Task: estimate the r2SCAN+rVV10 result for the (11-1) surface of Cd2Si2AsP3 [C2].
Answer: surface energy 0.90 J/m²

Q: What does r2SCAN+U give for the (010) surface plane of MnSiO3 (manganese metasilicate) [P21/c]?
A: The surface energy is 0.91 J/m².

Task: estimate the r2SCAN result for the (230) surface plane of ordered CdSe0.75S0.25 [Pmn21].
Answer: surface energy 0.35 J/m²

Task: estimate the r2SCAN result for the (131) surface plane of Ag3InLa3Mg2 [Amm2].
Answer: surface energy 0.86 J/m²